Simulation summary

With DFT (r2SCAN), we obtain for orthorhombic CeCoAl2 in Cmcm a net moment of 0.00 μB per atom.

With DFT-PBE, we obtain for TmPtSn in P-62m a shear modulus of 54 GPa and a Young's modulus of 141 GPa.

Calculations on trigonal LiGa2Ge2 in P3m1 with isotropic Eliashberg theory in PBEsol yield a superconducting temperature by isotropic Eliashberg theory of 1.0 K.

With DFT-PBEsol, we obtain for trigonal InAl2P3 in P3m1 a lowest optical phonon at the zone centre (negative if imaginary) of 63.53 cm⁻¹, a mean lattice thermal conductivity at 300 K of 30.83 W/(m K), a lattice thermal conductivity across the c axis at 300 K of 37.53 W/(m K), a lattice thermal conductivity along the c axis at 300 K of 17.43 W/(m K) and a mean lattice thermal conductivity at 300 K with a single isotope of each element of 30.89 W/(m K).

With isotropic Eliashberg theory in PBEsol, we obtain for Ra3Au in P-3m1 a superconducting temperature by isotropic Eliashberg theory of 0.0 K.

With PET-OMat-S (machine-learned potential), we obtain for hexagonal CeYCo6B4 in P6/mmm a volume of 11.0 Å³ per atom.

Calculations on LiCa2IO6 in R-3 with DFT (r2SCAN) yield a net moment of 0.00 μB per atom.

Calculations on orthorhombic Ti2Ni2GeSi in Pmc2_1 with DFT (r2SCAN) yield a volume of 13.3 Å³ per atom.

Calculations on In2O3: In2O3 with 1 Ga, 1 Sn and 1 H added, and 2 In and 1 O removed, in charge state +2, structure c10f62 with PBEsol yield an energy from the start of -1.04 eV.

In experiments on BaTiO3 (P4mm), the band gap is 3.05 eV (ceramic, 298 K). Calculations on rhombohedral BaTiO3 in R3m with hybrid DFT (HSE06) yield a computed band gap of 3.98 eV.

With DFT (r2SCAN), we obtain for cubic TiNi4Cd in F-43m a density of 8.71 g/cm³, an energy above competing phases of 88 meV/atom, a cohesive energy of 4.29 eV/atom and a states at Fermi level of 0.68 per eV per atom.

Calculations on A15 Nb3Pb with DFT-PBE yield a density of 10.41 g/cm³, an energy above competing phases of 115 meV/atom, a cohesive energy of 5.86 eV/atom and a states at Fermi level of 1.80 per eV per atom.